First-principles data

formula  space group  method  result
LaLiIn  P63/mmc, hexagonal  r2SCAN  unit cell volume (Z = 2) 158.0 Å³; volume per atom 26.33 Å³
Ti6InBi  P-6m2, hexagonal  MS-PBEl  cell volume V (8 atoms) 146.7 Å³
Ni2CuGa  Fm-3m, cubic  r2SCAN  volume of the conventional unit cell 181.1 Å³; number of atoms in the cell 16; volume per atom 11.32 Å³
rock-salt LaS  Fm-3m  PBE  unit cell volume (8 atoms) 203.1 Å³; volume per atom 25.38 Å³